{"compound": "F₇LiMgV", "space_group": "P1", "method": "r2SCAN+U", "unit-cell volume [Å³]": 219.0, "number of formula units Z": 2}